DFT results

TiMoHfC (P63mc) by PBEsol => cell volume V (8 atoms) 117.3 Å³
MgSrSi₂S₆ (No. 140) by r2SCAN+rVV10 => unit cell volume (Z = 4) 944.0 Å³